DFT results

At the r²SCAN+rVV10 level, Y2O3(110) [Ia-3] on top of CaCN2(01-12) [R-3m] shows an interface separation energy of 1.53 J/m^2, a d_min (film–substrate) of 2.32 Å and an interface dipole of -1.00 eV. At the r²SCAN+rVV10 level, ZrC(100) [Fm-3m] on top of GaSb(110) [F-43m] (remark: this method failed a lab check: work of separation) shows an interface separation energy of 0.95 J/m^2.